Computed values

Calculations on ScZrZn₂Ga₂ (P3̄m1) with r²SCAN yield a Drude plasma frequency of 3.47 eV, a Fermi-surface rms average of v_F of 4.49 ×10⁵ m/s, a product of resistivity and mean free path of 19.5 ×10⁻¹⁶ Ω m², a minimum plasma energy ħω_p of 2.89 eV, a highest plasma frequency ω_p in any direction of 3.73 eV and a figure of merit ρλ along the optimal transport axis of 17.3 ×10⁻¹⁶ Ω m².
Calculations on YPdSn (P6̄2m) with r²SCAN yield a Drude plasma frequency of 3.47 eV, a Fermi-surface rms average of v_F of 4.31 ×10⁵ m/s, a product of resistivity and mean free path of 18.8 ×10⁻¹⁶ Ω m², a minimum plasma energy ħω_p of 2.85 eV, a highest plasma frequency ω_p in any direction of 4.47 eV and a figure of merit ρλ along the optimal transport axis of 12.3 ×10⁻¹⁶ Ω m².
With r²SCAN, we obtain for Mg₃Ir₂Ga₉ (Immm) a Drude plasma frequency of 4.62 eV, a Fermi-surface rms average of v_F of 7.78 ×10⁵ m/s, a product of resistivity and mean free path of 18.9 ×10⁻¹⁶ Ω m², a minimum plasma energy ħω_p of 3.14 eV, a highest plasma frequency ω_p in any direction of 6.42 eV and a figure of merit ρλ along the optimal transport axis of 10.1 ×10⁻¹⁶ Ω m².
With r2SCAN+rVV10, we obtain for La₃AgO (Pnma) a Drude plasma frequency of 2.00 eV, a Fermi-surface rms average of v_F of 2.47 ×10⁵ m/s, a product of resistivity and mean free path of 32.1 ×10⁻¹⁶ Ω m², a minimum plasma energy ħω_p of 1.83 eV, a highest plasma frequency ω_p in any direction of 2.17 eV and a figure of merit ρλ along the optimal transport axis of 28.0 ×10⁻¹⁶ Ω m².
Calculations on Ca₂LaZn₂Si₂ (R3̄m) with r2SCAN+rVV10 yield a Drude plasma frequency of 2.47 eV, a Fermi-surface rms average of v_F of 3.40 ×10⁵ m/s, a product of resistivity and mean free path of 28.8 ×10⁻¹⁶ Ω m², a minimum plasma energy ħω_p of 2.05 eV, a highest plasma frequency ω_p in any direction of 2.65 eV and a figure of merit ρλ along the optimal transport axis of 26.0 ×10⁻¹⁶ Ω m².
With r²SCAN, we obtain for HfVFe (Imma) a Drude plasma frequency of 3.90 eV, a Fermi-surface rms average of v_F of 3.84 ×10⁵ m/s, a product of resistivity and mean free path of 12.9 ×10⁻¹⁶ Ω m², a minimum plasma energy ħω_p of 3.70 eV, a highest plasma frequency ω_p in any direction of 4.03 eV and a figure of merit ρλ along the optimal transport axis of 12.0 ×10⁻¹⁶ Ω m².
With r²SCAN, we obtain for ScGeTe (P4/nmm) a Drude plasma frequency of 5.33 eV, a Fermi-surface rms average of v_F of 7.15 ×10⁵ m/s, a product of resistivity and mean free path of 13.3 ×10⁻¹⁶ Ω m², a minimum plasma energy ħω_p of 3.54 eV, a highest plasma frequency ω_p in any direction of 6.02 eV and a figure of merit ρλ along the optimal transport axis of 10.9 ×10⁻¹⁶ Ω m².
Calculations on SrPd₃Ag₉ (C2/m) with r²SCAN yield a Drude plasma frequency of 5.25 eV, a Fermi-surface rms average of v_F of 8.12 ×10⁵ m/s, a product of resistivity and mean free path of 15.1 ×10⁻¹⁶ Ω m², a minimum plasma energy ħω_p of 5.10 eV, a highest plasma frequency ω_p in any direction of 5.44 eV and a figure of merit ρλ along the optimal transport axis of 13.8 ×10⁻¹⁶ Ω m².
With r²SCAN, we obtain for CaCu₂Ga₂ (P4/nmm) a Drude plasma frequency of 5.89 eV, a Fermi-surface rms average of v_F of 7.63 ×10⁵ m/s, a product of resistivity and mean free path of 11.3 ×10⁻¹⁶ Ω m², a minimum plasma energy ħω_p of 4.36 eV, a highest plasma frequency ω_p in any direction of 6.52 eV and a figure of merit ρλ along the optimal transport axis of 9.05 ×10⁻¹⁶ Ω m².
With r²SCAN, we obtain for HfPd₈Sb₂ (Immm) a Drude plasma frequency of 2.71 eV, a Fermi-surface rms average of v_F of 3.81 ×10⁵ m/s, a product of resistivity and mean free path of 30.2 ×10⁻¹⁶ Ω m², a minimum plasma energy ħω_p of 2.13 eV, a highest plasma frequency ω_p in any direction of 3.21 eV and a figure of merit ρλ along the optimal transport axis of 22.4 ×10⁻¹⁶ Ω m².
With r2SCAN+rVV10, we obtain for Ba2Sc2Bi2P (I4/mmm) a Drude plasma frequency of 2.03 eV, a Fermi-surface rms average of v_F of 2.32 ×10⁵ m/s, a product of resistivity and mean free path of 33.5 ×10⁻¹⁶ Ω m², a minimum plasma energy ħω_p of 1.29 eV, a highest plasma frequency ω_p in any direction of 2.31 eV and a figure of merit ρλ along the optimal transport axis of 27.6 ×10⁻¹⁶ Ω m².
With r2SCAN+rVV10, we obtain for Ca₃InP (C2/m) a Drude plasma frequency of 2.28 eV, a Fermi-surface rms average of v_F of 4.49 ×10⁵ m/s, a product of resistivity and mean free path of 46.0 ×10⁻¹⁶ Ω m², a minimum plasma energy ħω_p of 0.54 eV, a highest plasma frequency ω_p in any direction of 3.65 eV and a figure of merit ρλ along the optimal transport axis of 18.0 ×10⁻¹⁶ Ω m².
With r2SCAN+rVV10, we obtain for Ba₃YTe₄ (Cmmm) a Drude plasma frequency of 2.87 eV, a Fermi-surface rms average of v_F of 6.40 ×10⁵ m/s, a product of resistivity and mean free path of 38.7 ×10⁻¹⁶ Ω m², a minimum plasma energy ħω_p of 2.74 eV, a highest plasma frequency ω_p in any direction of 3.01 eV and a figure of merit ρλ along the optimal transport axis of 35.8 ×10⁻¹⁶ Ω m².
Calculations on Ca2Rh3Ga (R-3m) with r²SCAN yield a Drude plasma frequency of 3.88 eV, a Fermi-surface rms average of v_F of 5.01 ×10⁵ m/s, a product of resistivity and mean free path of 17.1 ×10⁻¹⁶ Ω m², a minimum plasma energy ħω_p of 3.70 eV, a highest plasma frequency ω_p in any direction of 4.21 eV and a figure of merit ρλ along the optimal transport axis of 16.6 ×10⁻¹⁶ Ω m².
With r2SCAN+rVV10, we obtain for BaAu₄SnSb₂ (P4/mmm) a Drude plasma frequency of 4.43 eV, a Fermi-surface rms average of v_F of 7.49 ×10⁵ m/s, a product of resistivity and mean free path of 19.7 ×10⁻¹⁶ Ω m², a minimum plasma energy ħω_p of 3.54 eV, a highest plasma frequency ω_p in any direction of 4.81 eV and a figure of merit ρλ along the optimal transport axis of 17.2 ×10⁻¹⁶ Ω m².
Calculations on Ba₆Si₂I₃Br (C2/m) with r2SCAN+rVV10 yield a Drude plasma frequency of 0.42 eV, a Fermi-surface rms average of v_F of 1.47 ×10⁵ m/s, a product of resistivity and mean free path of 471 ×10⁻¹⁶ Ω m², a minimum plasma energy ħω_p of 0.08 eV, a highest plasma frequency ω_p in any direction of 0.58 eV and a figure of merit ρλ along the optimal transport axis of 247 ×10⁻¹⁶ Ω m².
With r²SCAN, we obtain for Ti₅WRh₄ (P4/mmm) a Drude plasma frequency of 4.16 eV, a Fermi-surface rms average of v_F of 3.53 ×10⁵ m/s, a product of resistivity and mean free path of 10.6 ×10⁻¹⁶ Ω m², a minimum plasma energy ħω_p of 2.03 eV, a highest plasma frequency ω_p in any direction of 4.89 eV and a figure of merit ρλ along the optimal transport axis of 7.70 ×10⁻¹⁶ Ω m².
Calculations on MgZn₁₀Ga₂ (Fmmm) with r²SCAN yield a Drude plasma frequency of 6.72 eV, a Fermi-surface rms average of v_F of 10.6 ×10⁵ m/s, a product of resistivity and mean free path of 12.2 ×10⁻¹⁶ Ω m², a minimum plasma energy ħω_p of 6.03 eV, a highest plasma frequency ω_p in any direction of 7.84 eV and a figure of merit ρλ along the optimal transport axis of 9.77 ×10⁻¹⁶ Ω m².
With r²SCAN, we obtain for Mn₂Al₉ (P2₁/c) a Drude plasma frequency of 2.18 eV, a Fermi-surface rms average of v_F of 2.46 ×10⁵ m/s, a product of resistivity and mean free path of 28.5 ×10⁻¹⁶ Ω m², a minimum plasma energy ħω_p of 1.96 eV, a highest plasma frequency ω_p in any direction of 2.37 eV and a figure of merit ρλ along the optimal transport axis of 24.2 ×10⁻¹⁶ Ω m².
Calculations on TiRhSi (P2₁/m) with r²SCAN yield a Drude plasma frequency of 2.68 eV, a Fermi-surface rms average of v_F of 2.60 ×10⁵ m/s, a product of resistivity and mean free path of 19.4 ×10⁻¹⁶ Ω m², a minimum plasma energy ħω_p of 1.37 eV, a highest plasma frequency ω_p in any direction of 4.09 eV and a figure of merit ρλ along the optimal transport axis of 9.23 ×10⁻¹⁶ Ω m².
Calculations on Ba₂Ni₂Cu (Immm) with r²SCAN yield a Drude plasma frequency of 3.00 eV, a Fermi-surface rms average of v_F of 4.37 ×10⁵ m/s, a product of resistivity and mean free path of 25.5 ×10⁻¹⁶ Ω m², a minimum plasma energy ħω_p of 1.76 eV, a highest plasma frequency ω_p in any direction of 3.57 eV and a figure of merit ρλ along the optimal transport axis of 19.6 ×10⁻¹⁶ Ω m².
Calculations on TiRuIr₂ (P4/mmm) with r²SCAN yield a Drude plasma frequency of 6.77 eV, a Fermi-surface rms average of v_F of 5.00 ×10⁵ m/s, a product of resistivity and mean free path of 5.98 ×10⁻¹⁶ Ω m², a minimum plasma energy ħω_p of 6.66 eV, a highest plasma frequency ω_p in any direction of 6.82 eV and a figure of merit ρλ along the optimal transport axis of 5.84 ×10⁻¹⁶ Ω m².
Calculations on Zr₅AlPb₃ (P6₃/mcm) with r²SCAN yield a Drude plasma frequency of 2.58 eV, a Fermi-surface rms average of v_F of 2.93 ×10⁵ m/s, a product of resistivity and mean free path of 24.3 ×10⁻¹⁶ Ω m², a minimum plasma energy ħω_p of 1.86 eV, a highest plasma frequency ω_p in any direction of 3.60 eV and a figure of merit ρλ along the optimal transport axis of 13.8 ×10⁻¹⁶ Ω m².
With r²SCAN, we obtain for TaCu₂Zn (P4mm) a Drude plasma frequency of 6.22 eV, a Fermi-surface rms average of v_F of 6.43 ×10⁵ m/s, a product of resistivity and mean free path of 8.44 ×10⁻¹⁶ Ω m², a minimum plasma energy ħω_p of 5.85 eV, a highest plasma frequency ω_p in any direction of 6.40 eV and a figure of merit ρλ along the optimal transport axis of 7.91 ×10⁻¹⁶ Ω m².
With r²SCAN, we obtain for SrIrAs₂ (Cmcm) a Drude plasma frequency of 4.09 eV, a Fermi-surface rms average of v_F of 5.87 ×10⁵ m/s, a product of resistivity and mean free path of 18.8 ×10⁻¹⁶ Ω m², a minimum plasma energy ħω_p of 2.51 eV, a highest plasma frequency ω_p in any direction of 4.92 eV and a figure of merit ρλ along the optimal transport axis of 13.4 ×10⁻¹⁶ Ω m².
With r2SCAN+rVV10, we obtain for C₃₂H₁₆CuF₁₂N₈Sb₂ (P1̄) a Drude plasma frequency of 0.24 eV, a Fermi-surface rms average of v_F of 0.51 ×10⁵ m/s, a product of resistivity and mean free path of 667 ×10⁻¹⁶ Ω m², a minimum plasma energy ħω_p of 0.08 eV, a highest plasma frequency ω_p in any direction of 0.37 eV and a figure of merit ρλ along the optimal transport axis of 302 ×10⁻¹⁶ Ω m².
Calculations on TiRuB (Pbam) with r²SCAN yield a Drude plasma frequency of 2.20 eV, a Fermi-surface rms average of v_F of 2.72 ×10⁵ m/s, a product of resistivity and mean free path of 29.6 ×10⁻¹⁶ Ω m², a minimum plasma energy ħω_p of 1.16 eV, a highest plasma frequency ω_p in any direction of 3.09 eV and a figure of merit ρλ along the optimal transport axis of 15.7 ×10⁻¹⁶ Ω m².
With r²SCAN, we obtain for Ti₃Mo (Fm3̄m) a Drude plasma frequency of 5.94 eV, a Fermi-surface rms average of v_F of 4.20 ×10⁵ m/s, a product of resistivity and mean free path of 6.18 ×10⁻¹⁶ Ω m² and a transport spin polarization P_t of 37 %.
With r²SCAN, we obtain for Sc2Ru5GeSi2 (P4/mbm) a Drude plasma frequency of 3.41 eV, a Fermi-surface rms average of v_F of 3.84 ×10⁵ m/s, a product of resistivity and mean free path of 18.6 ×10⁻¹⁶ Ω m², a minimum plasma energy ħω_p of 2.65 eV, a highest plasma frequency ω_p in any direction of 4.56 eV and a figure of merit ρλ along the optimal transport axis of 11.1 ×10⁻¹⁶ Ω m².
With r2SCAN+U, we obtain for KSrFeCmO₆ (F4̄3m) a Drude plasma frequency of 0.27 eV, a Fermi-surface rms average of v_F of 1.21 ×10⁵ m/s, a product of resistivity and mean free path of 934 ×10⁻¹⁶ Ω m² and a transport spin polarization P_t of 100 %.
With r²SCAN, we obtain for NiCuZnGa (P4mm) a Drude plasma frequency of 7.54 eV, a Fermi-surface rms average of v_F of 9.03 ×10⁵ m/s, a product of resistivity and mean free path of 7.93 ×10⁻¹⁶ Ω m², a minimum plasma energy ħω_p of 7.52 eV, a highest plasma frequency ω_p in any direction of 7.58 eV and a figure of merit ρλ along the optimal transport axis of 7.79 ×10⁻¹⁶ Ω m².
With r²SCAN, we obtain for TaPd₆Cu (P4/mmm) a Drude plasma frequency of 4.16 eV, a Fermi-surface rms average of v_F of 3.85 ×10⁵ m/s, a product of resistivity and mean free path of 12.6 ×10⁻¹⁶ Ω m², a minimum plasma energy ħω_p of 4.07 eV, a highest plasma frequency ω_p in any direction of 4.32 eV and a figure of merit ρλ along the optimal transport axis of 10.8 ×10⁻¹⁶ Ω m².